DFT results

compound; space group; case; functional; κL,c(300 K) from DFT (r2SCAN) + phonon BTE [W/(m·K)]
Cs28HgZn7P14; R-3; temperature: 300; r²SCAN; 0.30